Calculated properties

Within r2SCAN+rVV10, trigonal Pb₂AtBr₃ (space group P3m1, trigonal) is found to have an enthalpy of formation of -0.90 eV per atom.
tetragonal YZnSi (space group I4₁md, tetragonal) was studied in DFT-r2SCAN, where its enthalpy of formation equals -0.71 eV per atom.